Simulation summary

[DFT (PBEsol)] HfZrV2Sn2 (Cmcm) (remark: doubtful: the cell and its end members may not have kept one structure): mixing energy relative to HfVSn and ZrVSn in the I4/mmm structure = 0.013 meV atom⁻¹